Computed values

With PET-OMAD-S (machine-learned potential), we obtain for copper oxide (CuO) (P4₂/mmc, no. 131) a softest optical mode frequency at q = 0 (negative if unstable) of 162.6 cm⁻¹, an average linear thermal expansion coefficient at 300 K of 5.773 10⁻⁶/K, a Grüneisen γ(300 K) of 0.753, an isobaric heat capacity Cp at T = 300 K of 41.22 J/(mol K) and an entropy at 298.15 K of 46.90 J/(mol K). In the lab, CuO (C2/c) shows a linear thermal expansion coefficient of 9.3 10⁻⁶/K (mean) and a heat capacity of 42.2 J/(mol K) (298 K). In the lab, CuO (monoclinic, C2/c) shows a standard entropy of 42.7 J/(mol K) (298 K). Calculations on indium gallium aluminum arsenide (InGaAl₃As₅) (Imm2, no. 44) with DFT-r2SCAN yield a softest optical mode frequency at q = 0 (negative if unstable) of 48.28 cm⁻¹, an average linear thermal expansion coefficient at 300 K of 4.455 10⁻⁶/K, a Grüneisen γ(300 K) of 0.610, an isobaric heat capacity Cp at T = 300 K of 226.3 J/(mol K) and an entropy at 298.15 K of 307.0 J/(mol K).